Calculations on Rb2TlMn2Cl7 in #139 with r²SCAN+U+rVV10 yield a centroid of the occupied Mn 3d PDOS (E_VBM = 0) of -2.48 eV, a number of 3p electrons per chlorine atom in filled states of 5.7 and a centroid of the occupied Cl 3p PDOS (E_VBM = 0) of -1.92 eV.

With r²SCAN+rVV10, we obtain for C6H10Cu2N20 in P21/c a band gap pressure coefficient of -108 meV/GPa, a calculated band-gap deformation potential dE_g/d ln V of 1.85 eV, a calculated rate of change of the minimum vertical gap with the natural logarithm of volume of 1.61 eV, a volume dependence of the magnetic moment, ∂ln m/∂ln V of -0.02 and a B of 17.1 GPa.

With DFT (r2SCAN), we obtain for PtAsTe in #198 a K_0 of 115 GPa.

Calculations on a (1-10)-oriented Ag3SbF12 surface in #2 (F termination above F and F) with DFT (r2SCAN) yield a workfunction of 8.2 eV.

With r²SCAN+rVV10 shifted to the HSE06 gap, we obtain for Fr2NaEuCl6 in #225 a RI (long-wavelength limit) of 1.69, a clamped-ion dielectric permittivity ε(∞) of 2.87, a refractive index at 589 nm of 1.75, a direct absorption onset at α = 1 μm⁻¹ of 2.58 eV, a calculated absorption onset relative to the band gap of 0.08 eV and a direct absorption onset at α = 10 μm⁻¹ of 7.74 eV.

Calculations on MgTiCuIn in #99 with DFT (r2SCAN) (remark: metallic, and in good metals electrons carry most of the heat) yield an electronic heat conductivity λ_e at 300 K by the Wiedemann–Franz–Lorenz law of 17 W m-1 K-1, a B/G of 1.80, a longitudinal speed of sound of 4.91 km/s, a transverse elastic wave velocity v_t of 2.77 km/s, a mean acoustic wave velocity of 3.08 km/s, a Debye temperature of 353 K and a κ_ph,min of 0.86 W m-1 K-1.

Calculations on 4H-SiC covered by Mg0.6Al0.4O1.2 with dielectric-dependent PBE0 (remark: a learned potential made the glass) yield a calculated gate dielectric bandgap of 6.40 eV.

With DFT (r2SCAN), we obtain for Cd2RhNpO8 in Cmmm a V/N of 13 Å³/atom.

Calculations on Sr6N3Br2F in #164 with DFT (r2SCAN) yield a ΔE_f of -1.7 eV atom⁻¹.

Calculations on a Cr_Li center in LiCaYBr6 in #163 (in the growth that favours it most) with r²SCAN+rVV10 with HSE06 band edges yield a defect formation energy of the +2 charge state for E_F at the valence band edge of -3.64 eV, a defect formation energy of the +1 charge state for E_F at the valence band edge of -2.19 eV, a defect formation energy of the 0 charge state for E_F at the valence band edge of 0.97 eV and a defect formation energy of the -1 charge state for E_F at the valence band edge of 6.42 eV.

Calculations on amorphous SiO0.511N0.992 with r²SCAN+rVV10 (remark: a learned potential made the glass; this method failed its lab check; its conductivities tend to be low) yield an AF thermal conductivity at 100 K of 0.471 W m-1 K-1, an AF thermal conductivity at 150 K of 0.760 W m-1 K-1, an AF thermal conductivity at 200 K of 0.986 W m-1 K-1, an AF thermal conductivity at 250 K of 1.16 W m-1 K-1, an AF thermal conductivity at 400 K of 1.47 W m-1 K-1 and an AF thermal conductivity at 500 K of 1.58 W m-1 K-1.

With hybrid DFT (HSE06), we obtain for MgGeZnSe3 in #156 a calculated E_g (direct) of 1.572 eV.

Calculations on Cs2Cd2Po2S in #12 with r²SCAN+rVV10 yield a number of 3p electrons per sulfur atom in filled states of 5.4 and a centroid of the occupied S 3p PDOS (E_VBM = 0) of -1.32 eV.

Calculations on Ca in dilute solid solution in Ba4Rh3NbO12 in #166 with DFT (r2SCAN) (remark: it replaces Nb) yield a ΔH_sol at saturation of 0.49 eV and a volume change of 12.3 Å³ per solute atom.

With r²SCAN with HSE06 band edges, we obtain for an O_P center in ordered In0.5Al0.5P in #115 (remark: further charges may be stable) a luminescence band width at 300 K for capture of a hole by the defect with charge 0 of 0.44 eV.

With DFT (r2SCAN), we obtain for Zn13Al3 in Amm2 an elastic shear modulus of 12.2 GPa, a Young's modulus of 35.0 GPa, a Poisson's ratio of 0.43, a calculated density of 6.53 g/cm³, a B of 78.9 GPa and a Ranganathan–Ostoja-Starzewski anisotropy index of 5.2.

Calculations on Rb2KInCl6 in #14 with r²SCAN+rVV10 yield a number of 4p electrons per rubidium atom in filled states of 6.0, a centroid of the occupied Rb 4p PDOS (E_VBM = 0) of -8.19 eV, a number of 3p electrons per potassium atom in filled states of 6.0, a centroid of the occupied K 3p PDOS (E_VBM = 0) of -10.92 eV, a number of 5s electrons per indium atom in filled states of 0.8 and a centroid of the occupied In 5s PDOS (E_VBM = 0) of -5.59 eV.

Calculations on Y3GeTe2 in Immm with r²SCAN+rVV10 yield a ΔE_f of -1.5 eV atom⁻¹.

Calculations on Fe3Pd2Pt2 in #12 with DFT (r2SCAN) yield a number of 3d electrons per iron atom in filled states of 6.5, an occupied Fe 3d band center relative to the Fermi level of -3.31 eV, a number of 4d electrons per palladium atom in filled states of 9.3, an occupied Pd 4d band center relative to the Fermi level of -3.08 eV, a number of 5d electrons per platinum atom in filled states of 9.1 and an occupied Pt 5d band center relative to the Fermi level of -3.58 eV.

Calculations on HfTi2Ni2 in P4/mbm with DFT (r2SCAN) yield an intensity reflection coefficient at 450 nm of 50 %, an intensity reflection coefficient at 550 nm of 53 %, an intensity reflection coefficient at 633 nm of 59 % and an intensity reflection coefficient at 650 nm of 60 %.

With r²SCAN+rVV10, we obtain for BaAu2SnBi in #11 a N(E_F) including spin-orbit coupling of 0.38 per eV per atom.

With r²SCAN+rVV10 shifted to the HSE06 gap, we obtain for Cs4RhO4 in #87 a RI (long-wavelength limit) of 2.02, a clamped-ion dielectric permittivity ε(∞) of 4.07, a refractive index at 589 nm of 2.14, a Δn (long-wavelength limit) of 0.275, a double refraction for 589 nm light of 0.351 and a direct absorption onset at α = 1 μm⁻¹ of 2.95 eV.

Experimentally, GdFeNi4 (P6/mmm) has a saturation moment per atom of 0.542 μB. With DFT (r2SCAN), we obtain for GdFeNi4 in #65 a net magnetization of 0.5 Bohr magnetons per atom.

Calculations on N on Ge's site next to a vacancy of Ge in diamond-cubic Ge in Fd-3m with hybrid DFT (HSE06) yield a total magnetisation (charge state 0) of 1 μB, a total magnetisation (charge state -2) of 1 μB and a total magnetisation (charge state -3) of 0 μB.

Calculations on a F_O center in LaSbO4 in #14 (site 4e at 0.09 0.12 0.33) with r²SCAN with HSE06 band edges yield a luminescence band width at 300 K for capture of a hole by the defect with charge -1 of 0.73 eV.

With DFT (r2SCAN), we obtain for LaAgGa6 in P4/mmm a unit-cell parameter a of 4.545 Å and a lattice parameter c of 7.654 Å.

Calculations on ZrTiGe2Sb2 in #99 with DFT (r2SCAN) yield a K_0 of 106 GPa.

Calculations on Na2CaRuO4 in #74 with DFT (r2SCAN) yield a conduction-band effective mass along c of 4.6 m₀, a conduction-band effective mass along b of 6.1 m₀ and an electron effective mass m_e* along the a direction of 6.7 m₀.

With r²SCAN+rVV10, we obtain for CrPS4 in #12 (at 300 K) a median velocity of phonons carrying heat along the worst-conducting direction of 1.6 km/s and a median phonon scattering time for heat-carrying modes in the direction of poorest heat conduction of 39 ps.

Calculations on Sr4Bi2O in #11 with r²SCAN+rVV10 shifted to the HSE06 gap yield a RI (long-wavelength limit) of 3.06, a clamped-ion dielectric permittivity ε(∞) of 9.34, a refractive index at 589 nm of 3.61, a Δn (long-wavelength limit) of 0.202, a double refraction for 589 nm light of 0.340 and a direct absorption onset at α = 1 μm⁻¹ of 0.81 eV.

Calculations on a (110)-oriented GaMoO4 surface in #109 (a half-occupied layer of O termination above a half-occupied layer of O, GaMo, 2 O, 2 O and GaMo) with r²SCAN+U yield a local magnetic moment of the topmost Mo atoms of 0.46 μB.

With DFT (r2SCAN), we obtain for GdAu2Zn3 in #191 a V/N of 18 Å³/atom.